FeCr(PO4)2 (space group C2/m) by r2SCAN+U => magnetic moment 0.00 μB/formula unit
Ba2Mn2Ni5ZnGe2As2 (space group I4/mmm) by r2SCAN => magnetic moment 0.00 μB/formula unit
BiORh (space group #129) by PBE => magnetic moment 0.00 μB/formula unit
NiPdAs (space group P-62m) by r2SCAN => magnetic moment 0.00 μB/formula unit
AlCo4Pt4 (space group #139) by HSE06 (remark: another spin order may be lower) => magnetic moment 9.25 μB/formula unit
Hf2S6Zr (space group #162) by r2SCAN+rVV10 => magnetic moment 0.00 μB/formula unit
BaNiO3 (space group Pnma) by PBE => magnetic moment 0.00 μB/formula unit
GeInN3Zn (space group #156) by r2SCAN => magnetic moment 0.00 μB/formula unit
CrO7P2Rb (space group #14) by r2SCAN+U => magnetic moment 0.00 μB/formula unit
cubic Laves phase YCo2 (space group Fd-3m) by LDA => magnetic moment 0.00 μB/formula unit
CoCu (space group Pm-3m) by PBEsol (remark: another spin order may be lower) => magnetic moment 1.45 μB/formula unit
Cu15Be (space group Im-3m) by r2SCAN => magnetic moment 0.00 μB/formula unit